Calculated properties

Q: What does r2SCAN give for glassy Si0.69Ca0.31OxNy (N/(N+O) = 0.1) (remark: a learned potential made the glass)?
A: The static relative permittivity is 7.501.

Task: estimate the r2SCAN result for SrAu5Al (I-4m2).
Answer: volumetric mass density 13.3 g cm⁻³

Q: What does r2SCAN give for Ba5SrPt3 (P2/m)?
A: The 5p-projected electron count per Ba site in the occupied bands is 6.0, the mean energy of the filled barium 5p states measured from the Fermi level is -14.08 eV, the 5d-projected electron count per Pt site in the occupied bands is 9.6 and the mean energy of the filled platinum 5d states measured from the Fermi level is -2.83 eV.

Q: What does r2SCAN + spin-orbit coupling give for holes in LiSrBi (Pnma) (remark: The undoped crystal's own electrons and holes change the coefficient by 10 μV/K or more up to 10¹⁸ per cm³ at 600 K and up to 10¹⁹ at 900 K, and the second set's often at heavier doping and lower temperature too. Those values hang on the gap, and on giving electrons and holes the same relaxation time. r2SCAN usually makes a gap too narrow)?
A: The Seebeck coefficient at 900 K and a carrier concentration of 1e+18 cm⁻³ is 95 μV K⁻¹, the Seebeck coefficient at 900 K and a carrier concentration of 1e+19 cm⁻³ is 253 μV K⁻¹ and the Seebeck coefficient at 900 K and a carrier concentration of 1e+20 cm⁻³ is 144 μV K⁻¹.

Q: What does r2SCAN+rVV10 shifted to the HSE06 gap give for BaAg2SiTe2Se2 (C2)?
A: The calculated absorption onset energy minus bandgap is 1.15 eV, the direct absorption onset at α = 10 μm⁻¹ is 2.80 eV, the linear absorption coefficient (direct transitions, 589 nm) is 1.1 per μm and the photovoltaic efficiency limit of a 0.5 μm film from direct optical transitions is 11.6 %.

Q: What does HSE06 give for Ni15PdPt16 (I4/mmm) (remark: doubtful: the run may have ended in a false, metastable or unconverged electronic or spin state)?
A: The near-Fermi-level density of states (DOS, window half-width ≈ 0.4 eV) is 0.353 states/eV per atom, the DOS spin polarization near EF is -33.46 % and the maximum local spin moment is 1.386 μ_B.

Task: estimate the HSE06 result for monazite-type YPO4(010) (terminated by half a plane of O, with O beneath, from the bulk band edges).
Answer: surface ionization potential 8.6 eV

Q: What does r2SCAN give for Zr8Rh2FeNi (P4212) (-0.75% biaxial strain in the (001) plane)?
A: The strain along the (001) plane normal is 0.754 %.

Q: What does r2SCAN+rVV10 give for SrAgScTe3 (Cmcm)?
A: The E_f is -1.3 eV atom⁻¹.

Task: estimate the TM result for Cu2TeBr6 (R-3) (remark: doubtful: it includes the strain energy of another functional's geometry).
Answer: E_f -0.4 eV atom⁻¹

Q: What does r2SCAN+U give for Mn2PdO6 (Pnma)?
A: The magnetic moment is 0.0 μB per atom.

Q: What does r2SCAN+U shifted to the HSE06 gap give for LaMoO4 (Cmcm)?
A: The real part of the refractive index for E ∥ a at 589 nm is 2.26, the RI at 589 nm (along b) is 2.24 and the nc(589 nm) is 2.19.

Q: What does r2SCAN with HSE06 band edges give for a N dopant on a Se site in ThOSe (P4/nmm) (growth conditions giving the lowest defect formation energy)?
A: The formation energy at the VBM for charge state +3 is 2.87 eV, the formation energy at the VBM for charge state +1 is 2.86 eV, the formation energy at the VBM for charge state 0 is 3.14 eV and the formation energy at the VBM for charge state -1 is 3.56 eV.

Q: What does AMSET (on HSE06's bands) give for CsZnInAs2 (C2/m)?
A: The electron mobility (μe) in the PD is 57.8 cm2/V·s and the hole drift mobility in the photodiode is 26.3 cm2/V·s.

Q: What does r2SCAN give for alpha-WP2?
A: The second-order elastic constant C44 is 120 GPa, the second-order elastic constant C55 is 133 GPa, the second-order elastic constant C66 is 122 GPa, the second-order elastic constant C15 is -18.5 GPa, the second-order elastic constant C25 is -4.9 GPa and the second-order elastic constant C35 is 13.8 GPa.

Task: estimate the r2SCAN result for SrCd3(CO3)4 (R32).
Answer: shortest C–O distance 1.28 Å, shortest Cd–O distance 2.24 Å and shortest Sr–O distance 2.52 Å